- Ba3CS (P4/nmm, #129): r2SCAN meta-GGA (remark: the magnetic order is undecided) total magnetic moment 0.06 μB/formula unit
- MgPdIn4 intermetallic (I4/mcm, #140): r2SCAN meta-GGA total magnetic moment 0.00 μB/formula unit
- cadmium cobalt oxide (CdCo3O4) (R3m, #160): HSE06 hybrid DFT (remark: not the ground state) total magnetic moment 9.00 μB/formula unit
- CoCu3 intermetallic (Fm-3m, #225): DFT-LDA (remark: another spin order may be lower) total magnetic moment 0.90 μB/formula unit
- iron nitride (FeN) (Pmmn, #59): r2SCAN meta-GGA total magnetic moment 0.00 μB/formula unit
- Mg4Pd5Sb4 (P-4m2): r2SCAN+rVV10 total magnetic moment 0.00 μB/formula unit
- Fe4CoCu (P3m1): r2SCAN meta-GGA total magnetic moment 12.64 μB/formula unit
- barium chromium nitride (Ba3Cr3N8) (Cmm2, #35): r2SCAN meta-GGA total magnetic moment 0.00 μB/formula unit
- tetragonal perovskite VPbO3: r2SCAN+U total magnetic moment 0.00 μB/formula unit
- KAuTe (Pmma): r2SCAN+rVV10 total magnetic moment 0.00 μB/formula unit
- Mn2CrI4Br3 (R-3m): r2SCAN+rVV10 total magnetic moment 13.0 μB/formula unit
- HfCo6Ga5 intermetallic (Cmmm, #65): HISS (remark: other calculations of this phase find no net moment) total magnetic moment 6.27 μB/formula unit
- Sr2Pd7ZnP3 (I-4m2): r2SCAN meta-GGA total magnetic moment 0.00 μB/formula unit
- KNa2Li2Bi4 intermetallic (I4/mmm, #139): r2SCAN+rVV10 total magnetic moment 0.00 μB/formula unit
- barium indium telluride (BaIn2Te2) (R-3m, #166): optB86b-vdW total magnetic moment 0.00 μB/formula unit
- lithium titanium vanadium nitride (Li2Ti2VN5) (P21/c, #14): r2SCAN meta-GGA total magnetic moment 0.00 μB/formula unit
- Co4Ag3 intermetallic (I4/mmm, #139): DFT (PBEsol) (remark: another spin order may be lower) total magnetic moment 6.57 μB/formula unit
- Ge2SiSb3 (C2/m, #12): r2SCAN+D4 total magnetic moment 0.00 μB/formula unit
- Mg3B2N4 (P2/c, #13): r2SCAN meta-GGA total magnetic moment 0.00 μB/formula unit
- thorium platinum silicide (ThPtSi) (P63/mmc, #194): r2SCAN meta-GGA total magnetic moment 0.00 μB/formula unit
- lanthanum platinum boride (LaPt6B2) (P6/mmm, #191): r2SCAN meta-GGA total magnetic moment 0.00 μB/formula unit
- protactinium sulfide (PaS2) (Fm-3m, #225): HSE06 hybrid DFT (remark: another spin order may be lower) total magnetic moment 1.00 μB/formula unit
- Co8PdPtNi4 intermetallic (Pm, #6): DFT (PBEsol) (remark: another spin order may be lower) total magnetic moment 16.53 μB/formula unit
- ZrFeAl intermetallic (Cmcm, #63): r2SCAN meta-GGA (remark: the magnetic order is undecided) total magnetic moment 0.00 μB/formula unit
- Zr2Co2In intermetallic (P4/mbm, #127): r2SCAN meta-GGA total magnetic moment 0.00 μB/formula unit
- ZrNBr (Pmmn): r2SCAN+rVV10 total magnetic moment 0.00 μB/formula unit
- CoPtFe6 intermetallic (P-6m2, #187): r2SCAN+rVV10 (remark: not the ground state) total magnetic moment 19.50 μB/formula unit
- Th2PuN5 (C2/c): r2SCAN meta-GGA total magnetic moment 0.00 μB/formula unit
- cesium plutonium tantalum oxide (Cs2PuTa3O12) (R-3m, #166): r2SCAN meta-GGA total magnetic moment 0.00 μB/formula unit
- CrRhSn2 intermetallic (P-3m1, #164): r2SCAN meta-GGA total magnetic moment 0.00 μB/formula unit
- CdGeP2 chalcopyrite: r2SCAN+D4 total magnetic moment 0.00 μB/formula unit
- Al4CdSb4S (I-4, #82): r2SCAN+rVV10 total magnetic moment 0.00 μB/formula unit